First-principles data

| compound | symmetry | theory | calculated energy band gap [eV] |
|---|---|---|---|
| trigonal Cr5Te8 | P-3m1, #164 | HSE06 | 0.0 |